Computed values

| compound | method | interlayer binding energy [meV Å⁻²] | separation between the two sheets [Å] | dipole-induced potential step at the interface [eV] |
|---|---|---|---|---|
| InSe/PtO2 vdW heterojunction | r2SCAN+rVV10 | 13.9 | 3.08 | -0.129 |